Simulation summary

crystal	symmetry	method	remark	result
Sc7GeS5	Cmcm	r2SCAN	-	particle elongation (Gibbs–Wulff construction) 1.19; equilibrium morphology flatness 1.04; area fraction of the dominant facet family in the Wulff shape 57 %; weighted surface energy of the Wulff shape 0.901 J m⁻²; E_form (5 nm NP) -1.664 eV/atom; sphericity of the Wulff shape 0.88
Zr2V3Si4	P21/c	r2SCAN	-	particle elongation (Gibbs–Wulff construction) 1.02; equilibrium morphology flatness 1.08; area fraction of the dominant facet family in the Wulff shape 19 %; weighted surface energy of the Wulff shape 2.29 J m⁻²; E_form (5 nm NP) -0.567 eV/atom; sphericity of the Wulff shape 0.96
CaFeSi	P4/nmm	r2SCAN	-	particle elongation (Gibbs–Wulff construction) 1; equilibrium morphology flatness 2.148; area fraction of the dominant facet family in the Wulff shape 53 %; weighted surface energy of the Wulff shape 0.81 J m⁻²; E_form (5 nm NP) -0.219 eV/atom
ordered TbTe0.5S0.5	R3m	r2SCAN	-	particle elongation (Gibbs–Wulff construction) 1.01; equilibrium morphology flatness 1; area fraction of the dominant facet family in the Wulff shape 58 %; weighted surface energy of the Wulff shape 0.84 J m⁻²; E_form (5 nm NP) -1.787 eV/atom; sphericity of the Wulff shape 0.91
HfNiAl	P-62m	r2SCAN	-	particle elongation (Gibbs–Wulff construction) 1; equilibrium morphology flatness 1.064; area fraction of the dominant facet family in the Wulff shape 47 %; weighted surface energy of the Wulff shape 2.19 J m⁻²; E_form (5 nm NP) -0.413 eV/atom; sphericity of the Wulff shape 0.97
LiEuCu2As2	P-3m1	r2SCAN	-	particle elongation (Gibbs–Wulff construction) 1; equilibrium morphology flatness 1.3; area fraction of the dominant facet family in the Wulff shape 50 %; weighted surface energy of the Wulff shape 0.73 J m⁻²; E_form (5 nm NP) -0.645 eV/atom; sphericity of the Wulff shape 0.88
Cu5Sn2Te7	C2	r²SCAN+rVV10	-	particle elongation (Gibbs–Wulff construction) 1.03; equilibrium morphology flatness 1; area fraction of the dominant facet family in the Wulff shape 24 %; weighted surface energy of the Wulff shape 0.531 J m⁻²; E_form (5 nm NP) -0.044 eV/atom; sphericity of the Wulff shape 0.95
EuIrIn2	Cmcm	r2SCAN	-	particle elongation (Gibbs–Wulff construction) 1.02; equilibrium morphology flatness 1.13; area fraction of the dominant facet family in the Wulff shape 28 %; weighted surface energy of the Wulff shape 0.971 J m⁻²; E_form (5 nm NP) -0.410 eV/atom; sphericity of the Wulff shape 0.95
PbMgF6	R-3	r²SCAN+rVV10	with most of the surface rearranged	particle elongation (Gibbs–Wulff construction) 1; equilibrium morphology flatness 1.03; area fraction of the dominant facet family in the Wulff shape 87 %; weighted surface energy of the Wulff shape 0.57 J m⁻²; E_form (5 nm NP) -2.725 eV/atom; sphericity of the Wulff shape 0.85
HfCuSiAs	P4/nmm	r2SCAN	-	particle elongation (Gibbs–Wulff construction) 1; equilibrium morphology flatness 1.03; area fraction of the dominant facet family in the Wulff shape 46.5 %; weighted surface energy of the Wulff shape 1.41 J m⁻²; E_form (5 nm NP) -0.411 eV/atom; sphericity of the Wulff shape 0.94